At the MACE-MPA-0 (machine-learned potential) level, Nb3 Pd1 Ta2 (Cmmm, no. 65) shows a volume of 17.7 Å³ per atom.

According to r2SCAN, MgHfPt6 (P4/mmm) has a field gradient Vzz (Mg) of 0.17 ×10²¹ V/m², a field gradient's asymmetry (Mg) of 0.00, a quadrupole coupling size (Mg) of 0.812 MHz, a highest NQR line (Mg) of 0.244 MHz and a field gradient's asymmetry (Hf) of 0.00.